First-principles data

## BiCaO3 [P21/c]
DFT (r2SCAN) results
C46: -2.7 GPa